First-principles data

Q: What does DFT-PBEsol give for Cd3Zn3S5Se (#156)?
A: The lowest optical phonon at the zone centre (negative if imaginary) is 27.45 cm⁻¹.